Calculated properties

At the r2SCAN level, PdNi4CeH7 in F-43m shows a reflectivity at 450 nm of 38 %, a reflectivity at 550 nm of 50 %, a reflectivity at 633 nm of 56 % and a reflectivity at 650 nm of 57 %.
At the r2SCAN+U level, PdNiF5 in P-1 shows an E_VBM − E_VBM(opposite spin) of 0.13 eV and an E_CBM(opposite spin) − E_CBM of 0.16 eV.
At the HSE06 level, the (0001) surface of BaCo2P2O8 in R-3 (terminated by half a plane of Ba, with O beneath, from the bulk band edges) shows a CBM depth below vacuum of 0.80 eV.
At the r2SCAN and r2SCAN+rVV10 level, ordered Sr0.8Ca0.2S in I4/mmm shows a highest LO frequency of the IR-active modes of 322 cm^-1.
According to r2SCAN, V3BiBa2O11 in P21/c has an energy separation between the two highest valence bands of 0.00 eV.
At the r2SCAN level, La4AgO7 in C2/m (remark: has imaginary modes; may be too low, without LO-TO splitting) shows a highest phonon frequency ω_max of 601 cm^-1.
According to r2SCAN+rVV10, NpGa2SrBr8 in P2/m has an energy above hull (E_hull) of 165 meV per atom, a cohesive energy of 3.47 eV atom⁻¹ and a crystallographic density Dx of 4.35 g cm⁻³.
According to PBEsol, stibivanite (Sb2VO5) in C2/c (spins ferromagnetic) has a net spin moment of 0.12 μ_B/atom.
According to RPA@PBEsol, NbCo2 in Immm (remark: doubtful: it includes the strain energy of another functional's geometry) has a formation enthalpy of 0.05 eV atom⁻¹. In the lab, NbCo2 (Fd-3m) shows a formation enthalpy of -13.7 kcal/mol (298 K).
At the r2SCAN level, ErRbO2 in R-3m shows an electron eff. mass (ab plane) of 0.54 m₀ and an electron effective mass along c of 0.65 m₀.
According to r2SCAN+rVV10 shifted to the HSE06 gap, Au3KS2 in P-3m1 has a long-wavelength refractive index of 2.59, a high-frequency dielectric constant of 6.73, a 589 nm refractive index of 2.92, a birefringence Δn at long wavelengths of 0.278, a birefringence Δn at 589 nm of 0.493 and an absorption threshold for vertical transitions at α = 1 μm⁻¹ of 2.60 eV.
At the r2SCAN level, SrMg4Si2 in P42/mnm shows a formation enthalpy of -0.26 eV atom⁻¹.
At the r2SCAN level, the (311) surface of Co5Hf in F-43m shows a surface formation energy of 2.41 J/m2.
At the r2SCAN level, Nb5Mo4Ir in P4/mmm shows a σ_abs/V for a small spherical nanoparticle in water at λ = 400–700 nm of 11 μm²/μm³ and a σ_abs/V for a small spherical nanoparticle in water at λ = 700–1350 nm of 3.1 μm²/μm³.
At the r2SCAN level, Pd8Si2P in C2/m shows a compression modulus of 179 GPa.
At the r2SCAN+rVV10 level, C22H15NOS in P-1 shows an O-site Vzz of 17.1 ×10²¹ V/m², a (Vxx − Vyy)/Vzz at the O site of 0.63, a modulus of the oxygen nuclear quadrupole coupling e²Qq/h of 10.6 MHz, a highest ν_NQR(O) of 2.98 MHz, a N-site Vzz of -7.23 ×10²¹ V/m² and a (Vxx − Vyy)/Vzz at the N site of 0.34.